Compound  Symmetry  Case  Theory  Result  experimental value
zinc-blende mercury monoxide  -  -  r²SCAN+D3(BJ)  calculated VBM–CBM gap 0.00 eV  HgO (montroydite, Pnma): band gap 1.9 eV
C$_{14}$H$_{11}$NO$_2$  P$\bar{1}$  -  HSE06 hybrid DFT  calculated minimum direct band gap 3.61 eV; calculated band gap in the presence of spin-orbit coupling 3.56 eV  -
CuPdSe$_3$  P2$_1$/m  -  r2SCAN meta-GGA  color coordinate L* 82; CIELAB red-green coordinate a* -4; color parameter b* 5; CIE 1976 a,b chroma 6  -
Ni$_2$Rb$_2$Te$_4$U  P$\bar{1}$  -  r²SCAN+rVV10 shifted to the HSE06 gap  calculated absorption onset energy minus bandgap 0.16 eV; absorption threshold for vertical transitions at α = 10 μm⁻¹ 1.60 eV; α$_{dir}$(589 nm) 25 per μm; ideal PCE at 0.5 μm absorber thickness (direct transitions only) 27.9 %  -
Hf2Ta3Si4  P21/c  -  HISS  calculated VBM–CBM gap 0.00 eV  -
O$_5$VW  Cm  -  r2SCAN meta-GGA  volume 12.9 A^3/atom  -
double perovskite MnNd$_2$NiO$_6$  -  -  r²SCAN+U and HSE06  static relative permittivity 17.9  -
As$_2$C$_2$NbTi$_3$  P3m1  -  r2SCAN meta-GGA  volume 13.5 A^3/atom  -
GeZnZr$_2$  P2$_1$/m  -  r2SCAN meta-GGA  ΔH$_f$ -0.67 eV/atom  -
EuH$_6$LaNa  P3  -  r2SCAN meta-GGA  opposite-spin valence band edge below the VBM 2.88 eV; spin splitting between the conduction band edges 0.15 eV  -
CsTi2Cl7  P21/m  (001) surface, ending in Cs (out of CsCl3) over 3 Cl (out of CsCl3) and Ti2Cl, from the bulk band edges  HSE06 hybrid DFT  surface IP 4.59 eV  -
SrTeO$_3$·H$_2$O  P2$_1$/c  (010) face, outermost layer O, subsurface Te, from the bulk band edges  r²SCAN+rVV10  surface IP 6.65 eV  -
Fm-3m TiN(100) on Fm-3m Cu(111)  -  -  r²SCAN+rVV10  ideal work of separation 1.82 J/m²; shortest distance across the interface 2.11 Å; V$_{CPD}$ -2.09 eV  -
CPdV$_2$  P6$_3$/mmc  -  r2SCAN meta-GGA  shear modulus μ 99.1 GPa; E-modulus 259 GPa; Poisson's ratio 0.31; D$_{calc}$ 7.80 g cm⁻³; bulk modulus 223 GPa; Ranganathan–Ostoja-Starzewski anisotropy index 0.31  -
CsFeI$_3$  C2/c  -  r²SCAN+U+rVV10  E$_{hull}$ 0.0 meV/atom; D$_{calc}$ 4.90 g cm⁻³; ΔH$_f$ (incl. SOC) -0.987 eV/atom  -
K2CuCl  Cmcm  -  PET-MAD-S 1.6 (machine-learned potential)  B$_0$ 15 GPa  -